DFT results

- P3 S1 Sc4 (Pm-3m): r²SCAN modulus of rigidity 75.1 GPa, Young's modulus 182 GPa, Poisson ratio (ν) 0.21, volumetric mass density 3.42 g/cm³, inverse volume compressibility 105 GPa, Ranganathan–Ostoja-Starzewski anisotropy index 0.29
- L10 NiPt: r²SCAN modulus of rigidity 100 GPa, Young's modulus 263 GPa, Poisson ratio (ν) 0.31, volumetric mass density 16.1 g/cm³, inverse volume compressibility 234 GPa, Ranganathan–Ostoja-Starzewski anisotropy index 0.53
- Ba1 Ga3 Ni5 (Pmma): r²SCAN modulus of rigidity 41 GPa, Young's modulus 103 GPa
- Cu1 La1 Ni1 (Pmma): r²SCAN modulus of rigidity 16.1 GPa, Young's modulus 45.3 GPa, Poisson ratio (ν) 0.41, volumetric mass density 7.27 g/cm³, inverse volume compressibility 77.6 GPa, Ranganathan–Ostoja-Starzewski anisotropy index 0.58